Computed values

formula & symmetry & theory & bulk modulus [GPa] \\
\hline
Mn2VO3(PO4) & Cm & r²SCAN+U & 94 \\